NaCa3OsO6 (R-3c), Os-189 Moessbauer spectrometry by r2SCAN meta-GGA -> Os isomer shift relative to a ¹⁸⁹Ir source -0.27 mm/s